* Fe2LaAsN (Cmcm, no. 63), (001) face, terminated by a half-occupied layer of LaAs, with Fe beneath: DFT-r2SCAN work function 3.36 eV
* PtNiGeSi (Pmm2), at 7.5 GPa: DFT-HSE06 volume 13.2 Å³ per atom
* CdPb2S2Se (Imm2, no. 44), [001], [100] shear strain component = +2.25%: DFT-HSE06 mean distance to the nearest neighbour 2.765 Å, shortest distance from S to its first shell of neighbours 2.644 Å, longest distance from S to its first shell of neighbours 3.099 Å
* Bi2MnTi4 (I4/mcm, no. 140): r2SCAN + SOC orbital moments (spins along c, Ti) -0.014 μB, orbital moments (spins along c, Mn) 0.015 μB, orbital moments (spins along a, Ti) -0.015 μB
* Pd2Sc2Ca (P4/mbm, no. 127), (100) face, thickness t = 11.7 Å: DFT-PBEsol (remark: doubtful) density of states within about 0.2 eV of the Fermi level 0.918 states/eV per atom
* In3AgSe5 (P1, no. 1): DFT-r2SCAN (remark: signs depend on the cell's orientation) second-harmonic coefficient (d12) 47.3 pm/V, second-harmonic coefficient (d14) -40.4 pm/V, second-harmonic coefficient (d13) -32.5 pm/V, second-harmonic coefficient (d32) -10.2 pm/V, second-harmonic coefficient (d31) -9.85 pm/V, second-harmonic coefficient (d33) 9.17 pm/V
* Ce8CoGa3 (P63mc): DFT-r2SCAN site moments (Co) -0.12 μB, site moments (Ga) -0.06 μB
* SnGa4Sb2Se (I-42m, no. 121), Sn-119 Moessbauer spectrometry: r2SCAN+rVV10 isomer shift against CaSnO3 or SnO2 (Sn) 1.84 mm/s, quadrupole splitting (Sn) 0.08 mm/s, field gradient Vzz (Sn) -0.98 ×10²¹ V/m², field gradient's asymmetry (Sn) 0.00
* Al5Co6Fe (Cmmm, no. 65): DFT-r2SCAN energy of formation -0.46 eV per atom
* Zn2RhZr (Pmmn, no. 59): DFT-r2SCAN interband ε2 (0.5 eV) 18, interband ε2 (0.75 eV) 13, interband ε2 (1 eV) 13, interband ε2 (1.25 eV) 25, interband ε2 (1.5 eV) 28, interband ε2 (2 eV) 24
* InZnAu4La (I-4m2, no. 119): DFT (LDA) density of states within about 0.2 eV of the Fermi level 0.360 states/eV per atom
* Al2Fe (Fddd, no. 70): DFT-HSE06 calculated band gap 0.34 eV